First-principles data

Formula	Space group	Theory	Formation energy [eV/atom]
Ru₂TmGe₂	I4/mmm	r2SCAN meta-GGA	-0.7
Sn₆Ir₇Zr₄	Im3̄m	r2SCAN meta-GGA	-0.6